Computed values

the iron vanadium oxide FeVO3 [No. 155] was studied in hybrid DFT (HSE06), where its net magnetic moment equals 0.00 μB/formula unit. Within DFT-PBEsol, the lithium lanthanum ruthenium oxide LiLa2RuO6 [No. 12] (remark: another spin order may be lower) is found to have a net moment of 3.00 μB/formula unit. the lithium indium germanide Li3InGe [No. 160] was studied in r2SCAN+rVV10, where its net moment equals 0.00 μB/formula unit. Mn2ZnAs2 [P-3m1] was studied in HSEsol (remark: in its own antiferromagnetic order), where its M_tot per f.u. equals 0.00 Bohr magnetons. CuPtSbS3 [No. 19] was studied in r2SCAN+rVV10, where its net moment equals 0.00 μB/formula unit. Within DFT (r2SCAN), Co8Pt3 intermetallic [No. 12] is found to have a total spin moment of 16.43 μB/formula unit. Within DFT (r2SCAN), Ir3Ga intermetallic [No. 225] (remark: another spin order may be lower) is found to have a magnetic moment of 1.75 μB per formula unit. silver hexachlororhenate (Ag2ReCl6) [No. 148] was studied in r2SCAN+rVV10, where its total spin moment equals 0.00 μB/formula unit. Within hybrid DFT (HSE06), KSmTe2 [R-3m] (remark: 4f moments left out) is found to have a total magnetic moment of 0.00 μB/formula unit. Within DFT (r2SCAN), the lanthanum iridium antimonide LaIr2Sb2 [No. 129] is found to have a total spin moment of 0.36 μB per formula unit. Within vdW-DF-cx, the niobium telluride Nb3Te2 [No. 139] is found to have a magnetic moment of 0.00 μB per formula unit. Ca9Pd intermetallic [No. 162] was studied in DFT (r2SCAN), where its total magnetic moment equals 0.00 μB/formula unit. Within r2SCAN+U+rVV10, Ni(NO3)2 [P-1] is found to have a magnetic moment per formula unit of 2.00 μB. Mg3Pt6CoNi2 intermetallic [No. 12] was studied in r2SCAN+rVV10 (remark: another spin order may be lower), where its total magnetic moment equals 4.63 μB per formula unit. tolovkite (IrSbS) [P213] was studied in DFT (r2SCAN), where its magnetic moment equals 0.00 μB per formula unit. Within HSE12s, MnCo3Fe2Ni2 intermetallic [No. 115] (remark: not the ground state) is found to have a total magnetic moment of 16.65 μB/formula unit. the strontium silver gold germanide SrAgAuGe [No. 44] was studied in DFT (r2SCAN), where its magnetic moment per formula unit equals 0.00 μB. Within BEEF-vdW, A15 triniobium aluminide is found to have a total magnetic moment of 0.00 μB/formula unit. Within DFT (r2SCAN), the titanium vanadium molybdenum boride TiVMoB6 [No. 187] is found to have a magnetic moment of 0.00 μB/formula unit. Sc3Mn [Cmcm] was studied in DFT (r2SCAN), where its net magnetic moment equals 0.00 μB per formula unit. the potassium sodium chromium fluoride KNa2CrF6 [No. 14] was studied in r2SCAN+U, where its total magnetic moment per formula unit equals 3.0 μB. Within r2SCAN+U, the magnesium zinc molybdenum oxide Mg8ZnMo15O32 [No. 8] is found to have a M_tot per f.u. of 2.00 Bohr magnetons. Rb2KFeOF5 [No. 107] was studied in r2SCAN+U, where its magnetic moment per formula unit equals 4.0 μB. the sodium bismuth telluride NaBiTe2 [No. 141] was studied in r2SCAN+rVV10, where its net magnetic moment equals 0.00 μB per formula unit. platinum monoboride (PtB) [No. 63] was studied in DFT (r2SCAN), where its total spin moment per formula unit equals 0.00 μB. Within r2SCAN+rVV10, the thallium calcium bromide Tl4CaBr6 [No. 12] is found to have a magnetic moment of 0.00 μB per formula unit. Within PBEsol+SOC, CoNiAgCu intermetallic [No. 25] (remark: another spin order may be lower) is found to have a magnetic moment of 2.11 μB per formula unit. Within HSE06+D3, Cs5(O2)F5 [Cmmm] is found to have a net magnetic moment of 2.00 μB per formula unit. Within r2SCANh, Cu16WMo7O32 [I222] is found to have a net magnetic moment of 0.00 μB per formula unit. the copper zinc gallium telluride CuZn2GaTe4 [No. 82] was studied in r2SCAN+rVV10, where its net magnetic moment equals 0.00 μB per formula unit. MnFe14Ir [Cmmm] was studied in DFT (r2SCAN), where its net moment equals 42.25 μB/formula unit. Within DFT (r2SCAN), the titanium tantalum vanadium sulfide Ti2TaVS8 [No. 35] (remark: another spin order may be lower) is found to have a magnetic moment of 1.77 μB per formula unit.